First-principles data

compound	symmetry	case	theory	remark	result
zircon-type HfSiO₄	-	Ti_Hf–v_Hf center	r²SCAN	the host may rearrange around Ti_Hf–v_Hf(+1); the host may rearrange around v_Hf(+1)	binding energy (positive means attraction) for Ti_Hf⁰ + v_Hf⁺¹ ⇌ (Ti_Hf-v_Hf)⁺¹ 0.62 eV
InGaZnO₄	P2/m, monoclinic	Zn_Ga–v_Ga center, atomically ordered alloy	PBE0	v_Ga(-2) can rearrange into a lower defect; v_Ga can rearrange into a lower defect	binding energy (positive means attraction) for Zn_Ga⁻¹ + v_Ga⁻² ⇌ (Zn_Ga-v_Ga)⁻³ -0.45 eV
hexagonal La2O3	P-3m1	Al on La's site next to Zr on La's site	HSE	the host may rearrange around Al_La–Zr_La(+2)	binding energy (positive means attraction) for Fermi level at the host's own trapped hole's level 0.16 eV
monoclinic ZrO2	P21/c	Cl on O's site next to a vacancy of Zr	HSE	Cl_O–v_Zr can rearrange into a lower defect; v_Zr can rearrange into a lower defect	binding energy (positive means attraction) for Cl_O⁺¹ + v_Zr⁻⁴ ⇌ (Cl_O-v_Zr)⁻³ 3.13 eV
baddeleyite-type HfO₂	-	Ca_Hf–Ti_Hf center	r²SCAN	the host may rearrange around Ca_Hf–Ti_Hf(0); the host may rearrange around Ca_Hf(0)	binding energy (positive means attraction) for Ca_Hf⁰ + Ti_Hf⁰ ⇌ (Ca_Hf-Ti_Hf)⁰ 0.42 eV
monoclinic Ga₂O₃	-	Al_Ga–Ca_Ga center	HSE	-	binding energy (positive means attraction) for Al_Ga⁰ + Ca_Ga⁺¹ ⇌ (Al_Ga-Ca_Ga)⁺¹ 0.12 eV; binding energy (positive means attraction) for Al_Ga⁰ + Ca_Ga⁰ ⇌ (Al_Ga-Ca_Ga)⁰ 0.10 eV; binding energy (positive means attraction) for Al_Ga⁰ + Ca_Ga⁻¹ ⇌ (Al_Ga-Ca_Ga)⁻¹ 0.05 eV
beta-Si₃N₄	-	O_N–Oᵢ center	HSE	the host may rearrange around O_N(0)	binding energy (positive means attraction) for neutral defects 3.84 eV
α-GaN	-	Ge_Ga–S_N center	HSE	-	binding energy (positive means attraction) for Ge_Ga⁺¹ + S_N⁺¹ ⇌ (Ge_Ga-S_N)⁺² -0.75 eV
zinc-blende AlAs	F4̄3m, cubic	C_As–v_Al center	HSE	C_As–v_Al(0) can rearrange into a lower defect; C_As–v_Al can rearrange into a lower defect; v_Al(+1) can rearrange into a lower defect; v_Al can rearrange into a lower defect	binding energy (positive means attraction) for Fermi level at the valence band maximum 0.03 eV
quartz-type GeO₂	-	Hf_Ge–Y_Ge center	r²SCAN	Hf_Ge–Y_Ge(-1) is lower with its parts further apart; Y_Ge can rearrange into a lower defect	binding energy (positive means attraction) for Hf_Ge⁰ + Y_Ge⁻¹ ⇌ (Hf_Ge-Y_Ge)⁻¹ -0.20 eV
wurtzite AlN	-	Ge_Al–Ge_Al center	HSE	-	binding energy (positive means attraction) for Fermi level at the valence band maximum -0.57 eV; binding energy (positive means attraction) for Fermi level in the middle of the gap -0.57 eV; binding energy (positive means attraction) for neutral defects 1.65 eV
theta-Al₂O₃	C2/m, monoclinic	v_Al–v_O center	PBE0	-	binding energy (positive means attraction) for v_Al⁰ + v_O⁺² ⇌ (v_Al-v_O)⁺² 1.59 eV; binding energy (positive means attraction) for v_Al⁻¹ + v_O⁺² ⇌ (v_Al-v_O)⁺¹ 2.68 eV; binding energy (positive means attraction) for v_Al⁻² + v_O⁺² ⇌ (v_Al-v_O)⁰ 3.75 eV